Computed values

[r2SCAN+U] ZrFeF6 (Immm) (remark: the crystal is unstable): energy to give off F2 = 7.44 eV per molecule